{"compound": "SrAs", "space_group": "P-62m", "system": "O on As's site, site 4h at 1/3 2/3 0.21", "method": "r2SCAN+rVV10 with HSE06 band edges", "remark": "further charges may be stable", "transition level ε(1-/0) measured from the VBM [eV]": 0.14, "transition level ε(1-/0) measured down from the CBM [eV]": 0.51}
{"compound": "LiMg3SnB4H", "space_group": "P3m1", "system": "(0001) surface, another cut", "method": "r2SCAN", "remark": "perhaps lowered by a distortion", "surface energy σ [J/m²]": 0.56}
{"compound": "Bi₄Pt₂Sr", "space_group": "P4₂/mnm", "method": "r2SCAN+rVV10", "5d orbital population per Pt atom (occupied states)": 9.1, "barycentre of the filled part of the Pt 5d band referenced to the Fermi energy [eV]": -3.06, "6s orbital population per Bi atom (occupied states)": 1.9, "barycentre of the filled part of the Bi 6s band referenced to the Fermi energy [eV]": -10.82, "6p orbital population per Bi atom (occupied states)": 3.3, "barycentre of the filled part of the Bi 6p band referenced to the Fermi energy [eV]": -3.08}
{"compound": "As₂BaCu", "space_group": "Fmm2", "method": "r2SCAN", "ΔEf [eV/atom]": -0.70}
{"compound": "Y–GaN(0001̄) interface", "method": "r2SCAN with HSE06 band edges", "remark": "this method failed its lab check", "n-type Schottky barrier height [eV]": 0.31, "p-type Schottky barrier height [eV]": 2.84}
{"compound": "Hf₂O₆Ti", "space_group": "P4₂/mnm", "system": "hole-type charge carriers", "method": "r2SCAN + spin-orbit coupling", "thermoelectric power at 300 K and a carrier density of 1e+18 cm⁻³ [uV/K]": 587, "thermoelectric power at 300 K and a carrier density of 1e+19 cm⁻³ [uV/K]": 389, "thermoelectric power at 300 K and a carrier density of 1e+20 cm⁻³ [uV/K]": 199, "thermoelectric power at 300 K and a carrier density of 1e+21 cm⁻³ [uV/K]": 58}
{"compound": "BaCaPb", "space_group": "Pnma", "method": "r2SCAN", "net magnetic moment μ [Bohr magnetons per atom]": 0.00}
{"compound": "GeMnO₄", "space_group": "I4₁md", "method": "r2SCAN+U", "3d orbital population per Mn atom (occupied states)": 4.7, "DOS-weighted average of E − E_VBM over occupied Mn 3d states [eV]": -4.43, "4s orbital population per Ge atom (occupied states)": 0.6, "DOS-weighted average of E − E_VBM over occupied Ge 4s states [eV]": -8.30, "4p orbital population per Ge atom (occupied states)": 0.9, "DOS-weighted average of E − E_VBM over occupied Ge 4p states [eV]": -5.40}
{"compound": "CeMgSn", "space_group": "I4/mmm", "system": "+3% equibiaxial strain in (100)", "method": "PET-OMat-S (machine-learned potential)", "lowest optical phonon frequency at Γ (imaginary shown as negative) [cm-1]": 56.46}
{"compound": "NiAs-type CrSe", "space_group": "P63/mmc", "system": "(10-11) surface, ending in half a plane of Cr over Se", "method": "r2SCAN", "electron work function [eV]": 4.02}
{"compound": "AgF₆HfK", "space_group": "P312", "method": "r2SCAN", "energy above the hull (EAH) [meV/atom]": 50, "E_coh [eV/atom]": 4.92, "ρ [g/cc]": 4.42, "formation energy E_f calculated with spin–orbit coupling (SOC) [eV/atom]": -3.210}
{"compound": "AlCuFe₂", "space_group": "F4̄3m", "method": "r2SCAN", "C_abs/V of a small sphere in water (400–700 nm) [μm²/μm³]": 19, "C_abs/V of a small sphere in water (700–1350 nm) [μm²/μm³]": 7.9}
{"compound": "Cl₄Cs₂F₂Ta", "space_group": "C2/m", "method": "r2SCAN+rVV10", "energy above the hull (EAH) [meV/atom]": 18, "E_coh [eV/atom]": 4.37, "ρ [g/cc]": 4.08, "formation energy E_f calculated with spin–orbit coupling (SOC) [eV/atom]": -2.492}
{"compound": "Ge₂Mn₂Y", "space_group": "I4/mmm", "method": "r2SCAN", "distance between the nearest manganese and germanium atoms [Å]": 2.51, "distance between the nearest yttrium and germanium atoms [Å]": 3.15}
{"compound": "TiVAl6", "space_group": "P4/mmm", "method": "r2SCAN", "incompressibility [GPa]": 123}
{"compound": "CaMgSe2", "space_group": "R-3m", "method": "HSE06", "calculated energy gap [eV]": 3.36}
{"compound": "B₆Dy₅O₁₈Tc", "space_group": "P1̄", "method": "r2SCAN", "ΔEf [eV/atom]": -3.10}
{"compound": "AuLaPd₂", "space_group": "Pmma", "method": "r2SCAN", "modulus of rigidity (G) [GPa]": 33.4, "modulus of elasticity [GPa]": 90.6, "Poisson's ratio (μ)": 0.36, "ρ [g/cc]": 11.1, "bulk modulus [GPa]": 103}
{"compound": "NbSe2Cl2", "space_group": "P-1", "system": "at 300 K", "method": "r2SCAN+rVV10", "50% thermal conductivity accumulation frequency at 100 nm grain size [cm-1]": 48, "90% thermal conductivity accumulation frequency at 100 nm grain size [cm-1]": 88}
{"compound": "Al₂ScTi₂", "space_group": "P4/mbm", "method": "r2SCAN", "shortest Al–Al bond length [Å]": 2.64, "distance between the nearest titanium and aluminum atoms [Å]": 2.69, "distance between the nearest scandium and aluminum atoms [Å]": 2.96}
{"compound": "ordered Sn₀.₅Ge₀.₅Te", "space_group": "R3m", "system": "temperature: 300", "method": "Boltzmann equation in r2SCAN+rVV10", "orientation-averaged phonon thermal conductivity at 300 K from r²SCAN Boltzmann transport calculations [W m⁻¹ K⁻¹]": 3.27, "lattice thermal conductivity along the least conductive direction at 300 K (BTE, r2SCAN) [W m⁻¹ K⁻¹]": 0.61, "κph anisotropy ratio (max/min, 300 K, r2SCAN-BTE)": 7.51, "mean relative phonon linewidth at 300 K (BTE, r2SCAN) [%]": 1.57, "fractional contribution of intermode tunnelling to κph at T = 300 K from the phonon Boltzmann equation in r2SCAN [%]": 1.50}
{"compound": "HfCuGe2", "space_group": "P4/nmm", "system": "(100) surface, 3.8 Å film", "method": "HSE06", "remark": "doubtful: it includes the strain energy of another functional's geometry", "surface energy σ [J/m²]": 1.45}
{"compound": "Mo₂S₆Ta", "space_group": "Cm", "system": "nanosheet, 2 layers thick", "method": "r2SCAN+D3(BJ)", "cleaving energy [J/m²]": 0.51}
{"compound": "triiron phosphide (Fe₃P)", "space_group": "Fm3̄m", "method": "r2SCAN", "volume per atom [Å3/atom]": 10.7}